Calculated properties

| formula | symmetry | functional | result |
|---|---|---|---|
| tetragonal Ca4ZnO5 | I4, No. 79 | DFT (r2SCAN) | elastic constant C16 13.0 GPa |
| tetragonal SrMoO2N | P4/mmm, No. 123 | DFT (r2SCAN) | elastic constant C11 381 GPa; elastic constant C12 118 GPa; elastic constant C13 111 GPa; elastic constant C33 476 GPa; elastic constant C44 108 GPa; elastic constant C66 100 GPa |
| Y2MgNi | P4/mmm | DFT (r2SCAN) | elastic constant C11 112 GPa; elastic constant C12 31.7 GPa; elastic constant C13 43.8 GPa; elastic constant C33 58.3 GPa; elastic constant C44 34.5 GPa; elastic constant C66 21.3 GPa |
| monoclinic Sc2ZrTe4 | C2/m, No. 12 | r2SCAN+rVV10 | elastic constant C44 28.4 GPa; elastic constant C55 23.6 GPa; elastic constant C66 46.0 GPa; elastic constant C15 -4.0 GPa; elastic constant C25 3.3 GPa; elastic constant C35 6.9 GPa |
| monoclinic CuScSnSe3 | P21/m, No. 11 | DFT (r2SCAN) | elastic constant C44 10.7 GPa; elastic constant C55 31.1 GPa; elastic constant C66 26.5 GPa; elastic constant C15 -5.1 GPa; elastic constant C25 -1.9 GPa; elastic constant C35 -3.9 GPa |
| tetragonal La2Cu3ZnAl4 | P-4m2, No. 115 | DFT (r2SCAN) | elastic constant C11 164 GPa; elastic constant C12 30.4 GPa; elastic constant C13 68.1 GPa; elastic constant C33 121 GPa; elastic constant C44 52.3 GPa; elastic constant C66 39.2 GPa |
| orthorhombic LaScZn10 | Pmmm, No. 47 | DFT (r2SCAN) | elastic constant C11 175 GPa; elastic constant C12 61.9 GPa; elastic constant C13 46.3 GPa; elastic constant C22 139 GPa; elastic constant C23 56.1 GPa; elastic constant C33 152 GPa |
| orthorhombic Dy3Ir3Ga8 | Immm, No. 71 | DFT (r2SCAN) | elastic constant C44 60.7 GPa; elastic constant C55 85.7 GPa; elastic constant C66 54.4 GPa |
| tetragonal Zr2Ni2Ag | P4/mbm, No. 127 | DFT (r2SCAN) | elastic constant C11 212 GPa; elastic constant C12 98.9 GPa; elastic constant C13 116 GPa; elastic constant C33 198 GPa; elastic constant C44 55.3 GPa; elastic constant C66 67.9 GPa |
| triclinic Bi2AuF12 | P-1, No. 2 | r2SCAN+rVV10 | elastic constant C45 0.3 GPa; elastic constant C46 -3.1 GPa; elastic constant C56 -1.3 GPa |
| triclinic La2S6O21 | P-1, No. 2 | DFT (r2SCAN) | elastic constant C24 -5.4 GPa; elastic constant C25 -3.1 GPa; elastic constant C26 -1.3 GPa; elastic constant C34 -7.8 GPa; elastic constant C35 -8.4 GPa; elastic constant C36 -1.9 GPa |
| trigonal LaMgAuP2 | P3m1, No. 156 | DFT (r2SCAN) | elastic constant C11 155 GPa; elastic constant C12 47.9 GPa; elastic constant C13 44.1 GPa; elastic constant C33 129 GPa; elastic constant C44 30.7 GPa; elastic constant C14 4.4 GPa |
| monoclinic Ca2P2Se6 | P21/c, No. 14 | DFT (r2SCAN) | elastic constant C46 0.9 GPa |
| triclinic NiC8H12S4 | P-1, No. 2 | r2SCAN+rVV10 | elastic constant C45 1.8 GPa; elastic constant C46 -4.3 GPa; elastic constant C56 -1.5 GPa |
| orthorhombic Sr2YAlCr2O7 | Ima2, No. 46 | r2SCAN+U | elastic constant C44 95.9 GPa; elastic constant C55 53.9 GPa; elastic constant C66 55.5 GPa |
| LaMgInGe2 | P3m1 | DFT (r2SCAN) | elastic constant C11 126 GPa; elastic constant C12 30.8 GPa; elastic constant C13 34.1 GPa; elastic constant C33 108 GPa; elastic constant C44 43.6 GPa; elastic constant C14 6.5 GPa |
| triclinic CaV4O4(PO4)4 | P-1, No. 2 | r2SCAN+U | elastic constant C44 84.9 GPa; elastic constant C55 68.4 GPa; elastic constant C66 77.7 GPa; elastic constant C14 7.0 GPa; elastic constant C15 -13.9 GPa; elastic constant C16 -1.5 GPa |
| K2PdTe3O12 | R-3m | DFT (r2SCAN) | elastic constant C11 252 GPa; elastic constant C12 65.8 GPa; elastic constant C13 59.2 GPa; elastic constant C33 181 GPa; elastic constant C44 79.0 GPa; elastic constant C14 13.3 GPa |
| tetragonal Ba2MgAgAu | P4/nmm, No. 129 | DFT (r2SCAN) | elastic constant C11 41.6 GPa; elastic constant C12 20.7 GPa; elastic constant C13 16.4 GPa; elastic constant C33 34.5 GPa; elastic constant C44 9.8 GPa; elastic constant C66 14.6 GPa |
| cryolite-type Na3ScF6 | - | DFT (r2SCAN) | elastic constant C11 79.1 GPa; elastic constant C12 37.1 GPa; elastic constant C13 27.3 GPa; elastic constant C22 103 GPa; elastic constant C23 30.5 GPa; elastic constant C33 77.1 GPa |
| Cs2VF6 | Immm | r2SCAN+U | elastic constant C11 27.5 GPa; elastic constant C12 13.2 GPa; elastic constant C13 13.8 GPa; elastic constant C22 26.4 GPa; elastic constant C23 13.4 GPa; elastic constant C33 27.0 GPa |
| NpGa4 | Imma | DFT (r2SCAN) | elastic constant C11 125 GPa; elastic constant C12 50.0 GPa; elastic constant C13 56.8 GPa; elastic constant C22 140 GPa; elastic constant C23 32.3 GPa; elastic constant C33 159 GPa |
| SrLaSeS | R3m | r2SCAN+rVV10 | elastic constant C11 112 GPa; elastic constant C12 32.5 GPa; elastic constant C13 48.6 GPa; elastic constant C33 96.7 GPa; elastic constant C44 54.5 GPa; elastic constant C14 22.1 GPa |
| hexagonal Ta4SnC2As | P-6m2, No. 187 | DFT (r2SCAN) | elastic constant C11 308 GPa; elastic constant C12 118 GPa; elastic constant C13 168 GPa; elastic constant C33 323 GPa; elastic constant C44 131 GPa |